PBEsol+DMFT predicts that AlAuNb (space group P6̄m2) has an electronic heat capacity coefficient γ of 5.379 mJ/(mol K²).

r2SCAN predicts that AmN (space group Fm-3m) has an energy above hull of 0.0 meV/atom, a cohesive energy of 4.84 eV/atom, a states at Fermi level of 1.02 per eV per atom, an unenhanced Sommerfeld coefficient of 4.80 mJ/(mol K²), a density of 13.64 g/cm³ and a formation energy with spin-orbit coupling of -1.411 eV/atom. When it is measured, the density is 13620 kg/m³ (298 K).

r2SCAN gives scheelite-type ScVO4 (space group I41/a) a lowest optical phonon at the zone centre (negative if imaginary) of 180.0 cm⁻¹, a mean linear thermal expansion coefficient at 300 K of 6.653 10⁻⁶/K, a mean Grüneisen parameter at 300 K of 1.191, a heat capacity at constant pressure at 300 K of 109.50 J/(mol K) and an entropy at 298.15 K of 99.12 J/(mol K). As measured, ScVO4 (zircon, I41/amd) has a linear thermal expansion coefficient of 12.95 10⁻⁶/K (along c, 293 to 1473 K, high-temperature XRD).

r2SCAN gives Al₁₆Os₇Ti₆ (space group Fm3̄m) an energy above hull of 92 meV/atom, a cohesive energy of 5.43 eV/atom, a states at Fermi level of 0.55 per eV per atom, an unenhanced Sommerfeld coefficient of 37.4 mJ/(mol K²), a density of 7.65 g/cm³ and a formation energy with spin-orbit coupling of -0.514 eV/atom.

r2SCAN+rVV10 gives a-Nb₀.₆₇La₀.₃₃O₂.₁₇ (remark: a learned potential made the glass) a vibrational entropy at 300 K of 2.56 k_B per atom and a zero-point energy of 66.6 meV/atom.

r2SCAN+rVV10 predicts that Mn₂Na₂Te₆V (space group C2/m) has an energy above hull of 47 meV/atom, a cohesive energy of 3.29 eV/atom, a states at Fermi level of 0.41 per eV per atom, an unenhanced Sommerfeld coefficient of 10.7 mJ/(mol K²), a density of 5.28 g/cm³ and a formation energy with spin-orbit coupling of -0.636 eV/atom.

r2SCAN gives As₄Co₂HfPd₂Zr₂ (space group Pm) an energy above hull of 36 meV/atom, a cohesive energy of 5.06 eV/atom, a states at Fermi level of 0.32 per eV per atom, an unenhanced Sommerfeld coefficient of 8.4 mJ/(mol K²), a density of 8.82 g/cm³ and a formation energy with spin-orbit coupling of -0.799 eV/atom.

r2SCAN gives Ni₇P₂Sn (space group I4/mmm) an energy above hull of 6 meV/atom, a cohesive energy of 4.67 eV/atom, a states at Fermi level of 0.58 per eV per atom, an unenhanced Sommerfeld coefficient of 13.7 mJ/(mol K²), a density of 8.17 g/cm³ and a formation energy with spin-orbit coupling of -0.404 eV/atom.